Calculations on melt-quenched amorphous Zr0.7Pb0.3Ox with r²SCAN with HSE06's shift (remark: a learned potential made the glass) yield a calculated Tauc optical gap of 3.659 eV and an index of refraction at 633 nm of 2.264. Calculations on melt-quenched amorphous Ta0.36Zr0.28Y0.2Sc0.16Ox with r²SCAN with HSE06's shift (remark: a learned potential made the glass) yield a calculated Tauc optical gap of 4.99 eV and an index of refraction at 633 nm of 2.114. Calculations on melt-quenched amorphous Al0.6Hf0.2Si0.2Ox with r²SCAN with HSE06's shift (remark: a learned potential made the glass) yield a calculated Tauc optical gap of 6.023 eV and an index of refraction at 633 nm of 1.725. Calculations on glassy Hf₀.₇₇Zr₀.₀₉Si₀.₀₈Al₀.₀₆O₁.₃₈N₀.₃₉ with r²SCAN with HSE06's shift (remark: a learned potential made the glass) yield a calculated Tauc optical gap of 4.08 eV and an index of refraction at 633 nm of 2.216. Calculations on melt-quenched amorphous B0.53Si0.47Ox with r²SCAN with HSE06's shift (remark: a learned potential made the glass) yield a calculated Tauc optical gap of 8.147 eV and an index of refraction at 633 nm of 1.456. Calculations on melt-quenched amorphous Al0.76Si0.12Zr0.12Ox with r²SCAN with HSE06's shift (remark: a learned potential made the glass) yield a calculated Tauc optical gap of 5.634 eV and an index of refraction at 633 nm of 1.730. Calculations on amorphous Zr53Ba47 oxynitride with 30% N with r²SCAN with HSE06's shift (remark: a learned potential made the glass) yield a calculated Tauc optical gap of 3.314 eV and an index of refraction at 633 nm of 2.171. With r²SCAN with HSE06's shift, we obtain for melt-quenched amorphous Si0.61Mg0.39Ox (remark: a learned potential made the glass) a calculated Tauc optical gap of 6.081 eV and an index of refraction at 633 nm of 1.546. With r²SCAN with HSE06's shift, we obtain for melt-quenched amorphous Si0.58Al0.24Sr0.11B0.07Ox (remark: a learned potential made the glass) a calculated Tauc optical gap of 6.881 eV and an index of refraction at 633 nm of 1.529. With r²SCAN with HSE06's shift, we obtain for melt-quenched amorphous Y0.43Zr0.43Hf0.14Ox (remark: a learned potential made the glass) a calculated Tauc optical gap of 5.21 eV and an index of refraction at 633 nm of 2.089. Calculations on melt-quenched amorphous Ta0.68Ge0.24Te0.08Ox with r²SCAN with HSE06's shift (remark: a learned potential made the glass) yield a calculated Tauc optical gap of 4.538 eV and an index of refraction at 633 nm of 2.025. With r²SCAN with HSE06's shift, we obtain for melt-quenched amorphous Nb0.59Ti0.32Ge0.09Ox (remark: a learned potential made the glass) a calculated Tauc optical gap of 4.127 eV and an index of refraction at 633 nm of 2.214.